Computed values

| Crystal | Space group | System | Functional | Intragrain lattice thermal conductivity along a for a grain size of 100 nm [W m⁻¹ K⁻¹] | Intragrain lattice thermal conductivity along b for a grain size of 100 nm [W m⁻¹ K⁻¹] | Intragrain lattice thermal conductivity along c for a grain size of 100 nm [W m⁻¹ K⁻¹] |
|---|---|---|---|---|---|---|
| UNCl | P4/nmm | at 600 K | DFT (r2SCAN) | 3.8 | 3.8 | 0.36 |
| NpAg₂Ba₂S₅ | C2/m, No. 12 | at 300 kelvin | r2SCAN+rVV10 | 0.97 | 1.8 | 0.72 |
| MgCaGeO₄ | Pnma, No. 62 | at 600 kelvin | DFT (r2SCAN) | 2.1 | 3.1 | 3.2 |
| BaTe2O6 | Cmcm | at 300 K | DFT (r2SCAN) | 2.4 | 0.55 | 2.0 |
| Mn2GeSe4 | I-42m | at 300 K | r2SCAN+rVV10 | 1.8 | 1.8 | 3.3 |
| YIn2AlS6 | C2/c | at 300 K | r2SCAN+rVV10 | 1.1 | 0.95 | 1.3 |
| Al₂Zn₃SeS₅ | R3, No. 146 | at 300 kelvin | DFT (r2SCAN) | 3.9 | 3.9 | 3.3 |
| ZnIrSbO6 | P42nm | at 600 K | DFT (r2SCAN) | 5.5 | 5.5 | 6.0 |
| VP₄ | C2/c, No. 15 | at 300 kelvin | DFT (r2SCAN) | 19 | 9.0 | 13 |
| Ga₂Ba₃N₄ | Pnna, No. 52 | at 300 kelvin | DFT (r2SCAN) | 1.3 | 2.8 | 1.1 |
| ScCuSrTe₂Se | Cmcm, No. 63 | at 600 kelvin | r2SCAN+rVV10 | 1.4 | 0.71 | 1.0 |
| ScRa₂O₃F | I4mm, No. 107 | at 600 kelvin | DFT (r2SCAN) | 2.1 | 2.1 | 0.96 |